Computed values

| crystal | space group | theory | calculated band gap [eV] |
|---|---|---|---|
| Ca<sub>6</sub>S<sub>8</sub>Zr | Fm-3m | GW (G₀W₀@r²SCAN) | 3.85 |